Calculated properties

DFT (r2SCAN) gives Nb2MnFe (Fm-3m) a formation energy of 0.06 eV/atom.

DFT (r2SCAN) predicts that Ni2GaGe3 (R3m) has a formation energy of -0.20 eV/atom.

r²SCAN+D3(BJ) gives delafossite AgGaO₂ (No. 166) a formation energy of -1.44 eV/atom.

DFT (r2SCAN) gives tetragonal CsIr₂Al₉ (No. 127) a formation energy of -0.38 eV/atom.